Simulation summary

Ba2SrF6 [P-3m1]; r²SCAN; total magnetic moment per atom 0.00 μ_B/atom
Ca2MgAg3 [R-3m]; PBEsol; crystal density 5.37 g/cm³; DOS at E_F 0.53 per eV per atom
Ag2CdSe2 [Cmc21]; r2SCAN+rVV10; mean atomic volume 26.8 Å³/atom
CaLaReH6 [F-43m]; r2SCANh; calculated minimum direct energy gap 2.93 eV; crystal density 6.07 g/cm³